Simulation summary

r2SCAN+SOC predicts that In3BAs4 (space group Pmm2, orthorhombic) has a unit cell volume of 193.6 Å³, a number of formula units Z of 1 and a volume per atom of 24.21 Å³.

r2SCAN gives SnInTm6 (space group Fm-3m, cubic) a unit cell volume of 859.8 Å³ and a number of formula units Z of 4.

r2SCAN-L gives Zr4Si2CN (space group P-3m1) a unit cell volume (8 atoms) of 126.9 Å³.

PBEsol predicts that In2CuIr (space group Pmmm, orthorhombic) has a unit-cell volume of 66.04 Å³ and a number of atoms in the cell of 4.

vdW-DF3-opt2 predicts that Zn2Sc6CS (space group C2/m, monoclinic) has a unit cell volume of 371.7 Å³ and a number of atoms in the cell of 20.

GFN1-xTB (tight binding) gives SiSn (space group I-4m2, tetragonal) a volume of the unit cell of 75.63 Å³, a number of formula units Z of 2 and a volume per atom of 18.91 Å³.

PBEsol gives TlSbTe2 (space group R-3m, rhombohedral) a volume of the conventional unit cell (hexagonal axes) of 388.6 Å³ and a number of atoms in the cell of 12.

PBEsol gives Sn3AuNa2 (space group P6_3/mmc, hexagonal) a volume of the unit cell of 604.6 Å³ and a number of atoms in the cell of 24.

PBEsol predicts that ZrAgScS4 (space group Imma, orthorhombic) has a cell volume V of 596.3 Å³ and a number of formula units Z of 4.

r2SCAN+U+rVV10 gives (H3O)FeMo2O8·2H2O (space group P1) a unit cell volume of 216.7 Å³ and a number of atoms in the cell of 21.

r2SCANh gives Nb16PbBa7O48 (space group Fmm2, orthorhombic) a cell volume V of 3992 Å³, a number of formula units Z of 4 and a volume per atom of 13.86 Å³.

r2SCAN predicts that L21 AlCrCo2 has a volume of the unit cell of 181.9 Å³ and a number of formula units Z of 4.